Calculated properties

| Compound | Symmetry | Functional | Static Kurtz–Perry effective NLO coefficient d_KP [pm/V] | Static SHG d_max (parallel polarizations) [pm/V] |
|---|---|---|---|---|
| AlInSe3 | Cmc2_1 | r2SCAN, static, by perturbation theory | 14.55 | 21.86 |